DFT results

With r²SCAN+rVV10, we obtain for BaLaAgS3 (space group C2/m) an elastic stiffness constant C11 of 84.6 GPa, an elastic stiffness constant C12 of 34.2 GPa, an elastic stiffness constant C13 of 38.0 GPa, an elastic stiffness constant C22 of 106 GPa, an elastic stiffness constant C23 of 46.7 GPa and an elastic stiffness constant C33 of 85.8 GPa.